DFT results

CaAl2TiO6 [C2/c, No. 15] was studied in r2SCAN (remark: has imaginary modes), where its min. phonon freq. (imag. as negative) equals -47 cm⁻¹, its max. phonon frequency equals 929 cm⁻¹ and its highest zone-center longitudinal optical phonon frequency equals 929 cm⁻¹.
Zr6Rh7Al16 [Fm-3m, No. 225] was studied in r2SCAN (remark: has imaginary modes), where its min. phonon freq. (imag. as negative) equals -37 cm⁻¹ and its max. phonon frequency equals 396 cm⁻¹.
AgMgVO4 [Pnma, No. 62] was studied in r2SCAN (remark: has imaginary modes), where its min. phonon freq. (imag. as negative) equals -17 cm⁻¹, its max. phonon frequency equals 925 cm⁻¹ and its highest zone-center longitudinal optical phonon frequency equals 925 cm⁻¹.
RbSc(SO4)2 [P-3m1, No. 164] was studied in r2SCAN (remark: has imaginary modes), where its min. phonon freq. (imag. as negative) equals -81 cm⁻¹, its max. phonon frequency equals 1298 cm⁻¹ and its highest zone-center longitudinal optical phonon frequency equals 1298 cm⁻¹.
ZnV3O8 [Cm, No. 8] was studied in r2SCAN+U (remark: has imaginary modes), where its min. phonon freq. (imag. as negative) equals -310 cm⁻¹, its max. phonon frequency equals 1038 cm⁻¹ and its highest zone-center longitudinal optical phonon frequency equals 1032 cm⁻¹.
Within r2SCAN, La4CuAl3O12 [Im-3m, No. 229] (remark: has imaginary modes) is found to have a min. phonon freq. (imag. as negative) of -141 cm⁻¹ and a max. phonon frequency of 778 cm⁻¹.
K4Zr5O12 [P-3m1, No. 164] was studied in r2SCAN (remark: has imaginary modes), where its min. phonon freq. (imag. as negative) equals -39 cm⁻¹ and its max. phonon frequency equals 881 cm⁻¹.
Ba3V2O7 [I4/mmm, No. 139] was studied in r2SCAN+U (remark: has imaginary modes), where its min. phonon freq. (imag. as negative) equals -96 cm⁻¹, its max. phonon frequency equals 706 cm⁻¹ and its highest zone-center longitudinal optical phonon frequency equals 657 cm⁻¹.
Within r2SCAN+U+rVV10, FeMoO4Cl [P4/nmm, No. 129] (remark: has imaginary modes) is found to have a min. phonon freq. (imag. as negative) of -38 cm⁻¹ and a max. phonon frequency of 991 cm⁻¹.
Within r2SCAN, Ba3WO6 [Fm-3m, No. 225] (remark: has imaginary modes) is found to have a min. phonon freq. (imag. as negative) of -173 cm⁻¹ and a max. phonon frequency of 850 cm⁻¹.
Within r2SCAN, YBiWO6 [P-31c, No. 163] (remark: has imaginary modes) is found to have a min. phonon freq. (imag. as negative) of -86 cm⁻¹ and a max. phonon frequency of 786 cm⁻¹.